r2SCAN gives HfCuGe₂ (hafnium copper germanide) in P4/nmm, tetragonal a net magnetic moment of 0.00 μB per formula unit. r2SCAN gives Na₂Tl₅Ag₃Mg₂Hg₂S₁₄ in C222, orthorhombic a total spin moment of 0.00 μB/formula unit. r²SCAN+U gives NaCaMg₄Cr₄Si₅O₂₀(AsO₄) in I4̄c2, tetragonal a magnetic moment of 0.00 μB/formula unit. r2SCAN gives CsFeAl₂F₉ (cesium iron aluminum fluoride) in C2/c, monoclinic (remark: the magnetic order is undecided) a total spin moment of 0.00 μB/formula unit. r2SCAN predicts that CsNa₃O₂ (cesium sodium oxide) in R3m, rhombohedral has a total magnetic moment of 0.00 μB/formula unit. r2SCAN predicts that Pd₃PtSb₄ (palladium platinum antimonide) in P2/m, monoclinic has a total spin moment of 0.00 μB/formula unit. HSE06 predicts that GdB₆ (gadolinium boride) in Pm3̄m, cubic (remark: in its own antiferromagnetic order) has a net moment per formula unit of 0.00 μB. r²SCAN+rVV10 predicts that the W-Ru compound WRu₃ in P6̄m2, hexagonal has a magnetic moment of 0.00 μB/formula unit. r2SCAN gives Eu₅O₄(SeO₃)₂Cl₃ in C2/m, monoclinic a magnetic moment of 30.0 μB/formula unit. r2SCAN gives the Ti-Fe-Co-Ga compound Ti₄Fe₅CoGa₂ in Amm2, orthorhombic (remark: doubtful; another spin order may be lower) a magnetic moment per formula unit of 7.50 μB. PBE predicts that LaMg3 in Fm-3m has a total magnetic moment of 0.00 μB per formula unit. r2SCAN predicts that LiSn₂As₂ (lithium tin arsenide) in P3̄m1, trigonal has a net magnetic moment of 0.00 μB per formula unit. r²SCAN+rVV10 predicts that CaCoP (calcium cobalt phosphide) in P4/nmm, tetragonal has a total spin moment per formula unit of 0.5 μB. PBE gives BaNi2V2O8 in R-3 a total spin moment of 0.00 μB per formula unit. r2SCAN gives Sc₄Al₂O (scandium aluminum oxide) in I4/mmm, tetragonal a magnetic moment per formula unit of 0.00 μB. r2SCAN gives La₆IrO₁₂ (lanthanum iridium oxide) in R3̄, rhombohedral a net moment per formula unit of 0.00 μB. r2SCAN gives Al₂Si₃C₂ in Imma, orthorhombic a net moment per formula unit of 0.00 μB. r²SCAN+U+rVV10 predicts that CsNi₂CoO₆ (cesium nickel cobalt oxide) in P3̄1m, trigonal has a magnetic moment of 0.00 μB per formula unit. r²SCAN+rVV10 predicts that TlIBr in I4̄m2, tetragonal has a net magnetisation per formula unit of 0.14 Bohr magnetons. r2SCAN gives CuAl₂SCl₅ in Pmna, orthorhombic a total magnetic moment of 0.00 μB/formula unit. r2SCAN predicts that LiAcSb₂ (lithium actinium antimonide) in P4/nmm, tetragonal has a total spin moment per formula unit of 0.00 μB. optB88-vdW predicts that UFe2Si2 in I4/mmm (remark: doubtful: the cell isn't fully relaxed) has a total magnetic moment of 0.85 μB per formula unit. r2SCAN gives MoTe (molybdenum telluride) in P6₃/m, hexagonal a net moment of 0.00 μB/formula unit. BEEF-vdW gives RhCo2Al3 in P4/mmm a total magnetic moment of 0.27 μB per formula unit.